First-principles data

compound	symmetry	case	functional	phonon frequency below which 50% of the heat is carried [1/cm]	phonon frequency below which 90% of the heat is carried [1/cm]
orthorhombic Gd2GeB2O8	Pbcn, No. 60	at a temperature of 600 K	r2SCAN	59	417
monoclinic CrNbS5	P2_1/m, No. 11	at a temperature of 600 K	r²SCAN+rVV10	68	151
orthorhombic Sr2GeO4	Fddd, No. 70	at a temperature of 600 K	r2SCAN	57	137
Y3Sc2Al3O12	Ia-3d	at 600 K	r2SCAN	60	217
rhombohedral InTe	R3m, No. 160	at a temperature of 600 K	r²SCAN+rVV10	30	57
monoclinic MgGeB2O6	C2/c, No. 15	at a temperature of 600 K	r2SCAN	93	352
tetragonal MgZrPd2Bi2	I-42d, No. 122	at a temperature of 300 K	r2SCAN	37	72
monoclinic ordered Sn0.25Ge0.75S	Pm, No. 6	at a temperature of 600 K	r²SCAN+rVV10	51	119